CsRb6Au2O (P1); r2SCAN meta-GGA; mean Bader basin volume (Cs) 93.6 Å³; mean Bader basin volume (Rb) 41.3 Å³; mean Bader basin volume (Au) 62.8 Å³; mean Bader basin volume (O) 21.6 Å³
SnPt2 (No. 62); r2SCAN meta-GGA; energy of formation -0.39 eV per atom
alpha-Al2O3 (R-3c), Si on Al's site next to Y on Al's site; HSE06 hybrid DFT; net spin moment (charge +1) 0 μB; net spin moment (charge -1) 0 μB
RbCs2AsF6 (No. 225); HSE06 hybrid DFT; lattice constant a 9.509 Å; density 4.173 g/cm³; mean distance to the nearest neighbour 2.384 Å; shortest distance from Cs to its first shell of neighbours 3.377 Å; longest distance from Cs to its first shell of neighbours 3.377 Å
Na4RaP2 (R-3m); DFT (PBEsol); volume 25.7 Å³ per atom
Y2VO8P (No. 119), holes in the valence band; HSE06 + SOC; Seebeck coefficient at 300 K (doping 1e+18 per cm³) 712 μV/K; Seebeck coefficient at 300 K (doping 1e+19 per cm³) 514 μV/K; Seebeck coefficient at 300 K (doping 1e+20 per cm³) 317 μV/K; Seebeck coefficient at 300 K (doping 1e+21 per cm³) 140 μV/K
NbRu2Au (P4/mmm), 99Ru Mössbauer spectrum; r2SCAN meta-GGA; isomer shift against Ru metal (Ru) -0.20 mm/s; quadrupole coupling (Ru) 0.26 mm/s; field gradient Vzz (Ru) 3.35 ×10²¹ V/m²; field gradient's asymmetry (Ru) 0.37
SbAsTe2Se (R3m); r2SCAN+rVV10; density 6.12 g/cm³; energy above competing phases 13 meV/atom; cohesive energy 2.82 eV/atom
MnPS3 (No. 12); r2SCAN+rVV10; highest phonon frequency 606 cm-1; highest longitudinal phonon frequency at gamma 599 cm-1; mean phonon frequency 259 cm-1; Debye temperature of the mean phonon frequency 497 K; widest phonon gap 112 cm-1; zero point energy 48.2 meV/atom
cubic TiW(110) [bcc (110)]/tetragonal BaSrTi2O6(100) [perovskite (110)] junction; r2SCAN+rVV10 (remark: this method failed a lab check: work of separation); work of separation 2.37 J/m²
La5Os2O12 (C2/m); HSE06 hybrid DFT; calculated band gap 1.25 eV
Ir2Lu (No. 227); WC; density of states within about 0.2 eV of the Fermi level 0.655 states/eV per atom
TaSnCu2Te5 (No. 3); PET-MAD, harmonic, on a structure that the potential relaxed and DFT didn't; lowest optical phonon at Γ (negative if imaginary) by a learned potential 1 cm⁻¹; highest phonon at Γ without the LO shift by a learned potential 220 cm⁻¹; lowest phonon among the waves that double the cell (negative if imaginary) by a learned potential 0 cm⁻¹; most imaginary phonon (negative, or 0 if there is none) by a learned potential 0 cm⁻¹; top of the phonon spectrum by a learned potential 222 cm⁻¹; mean phonon frequency by a learned potential 110 cm⁻¹
Ti3O3N2 (Cmcm), Al on Ti's site, site 4c at 0 0.2 0.25, in equilibrium with the phases into which the crystal would decompose; r2SCAN with HSE06 band edges (remark: further charges may be stable); formation energy with Fermi level at valence band top (charge 0) 2.59 eV; formation energy with Fermi level at valence band top (charge -1) 2.68 eV
Ga2Mg6N (No. 225); r2SCAN+D3(BJ)+SOC; density of states within about 0.2 eV of the Fermi level 0.411 states/eV per atom
Cu3Au8 (C2/m); r2SCAN meta-GGA; colour CIELAB (L*) 83; colour CIELAB (a*) 3; colour CIELAB (b*) 11; colour CIELAB (C*) 11